Calculated properties

1. α-AlLuB4: DFT (r2SCAN) cell volume V (Z = 4) 234.2 Å³, volume per atom 9.760 Å³
2. Sr2BC3O5N3 in R3: hybrid DFT (HSE06) conventional cell volume (hexagonal axes) 1564 Å³, number of atoms in the cell 126